Gd4CO4 (R-3m, rhombohedral) by GGA-PBE -> volume of the conventional unit cell (hexagonal axes) 413.6 Å³, number of atoms in the cell 27, volume per atom 15.32 Å³